Computed values

At the r2SCAN level, Al5Zn2Sr in Immm, orthorhombic shows a real part of the dielectric function at 633 nm of 1.4 and an optical dielectric constant (imaginary part, 633 nm) of 40. According to r2SCAN, TmHg in Pm-3m has a real part of the dielectric function at 633 nm of 1.2 and an optical dielectric constant (imaginary part, 633 nm) of 17. At the r2SCAN level, InCuRhSr in R3m, rhombohedral shows a real part of the dielectric function at 633 nm of -4.2 and an optical dielectric constant (imaginary part, 633 nm) of 9.8. According to r2SCAN, Ag2TiHfGe4 in P4mm, tetragonal has a real part of the dielectric function at 633 nm of -2.7 and an optical dielectric constant (imaginary part, 633 nm) of 26. According to r2SCAN, LaRu2RhB2 in Cmmm has a real part of the dielectric function at 633 nm of 1.7 and an optical dielectric constant (imaginary part, 633 nm) of 17. At the r2SCAN level, Sn2Mg6La in P4/mmm, tetragonal shows a real part of the dielectric function at 633 nm of -14 and an optical dielectric constant (imaginary part, 633 nm) of 25. At the r2SCAN level, Sc6As2Te3Se in C2/m, monoclinic shows a real part of the dielectric function at 633 nm of 3.9 and an optical dielectric constant (imaginary part, 633 nm) of 6.8. According to r2SCAN, In8Ag4Sr in I4/mmm, tetragonal has a real part of the dielectric function at 633 nm of -23 and an optical dielectric constant (imaginary part, 633 nm) of 24. At the r2SCAN level, BaCaNi3Ge2 in Pmma shows a real part of the dielectric function at 633 nm of -1.9 and an optical dielectric constant (imaginary part, 633 nm) of 12. According to r2SCAN, In4IrMg in I4/mcm, tetragonal has a real part of the dielectric function at 633 nm of 4.1 and an optical dielectric constant (imaginary part, 633 nm) of 17. According to r2SCAN, AlNiCu2 in Pmmn, orthorhombic has a real part of the dielectric function at 633 nm of -9.8 and an optical dielectric constant (imaginary part, 633 nm) of 14. According to r2SCAN+rVV10, ordered NbSe0.5S1.5 in R-3m, rhombohedral has a real part of the dielectric function at 633 nm of 0.39 and an optical dielectric constant (imaginary part, 633 nm) of 5.1.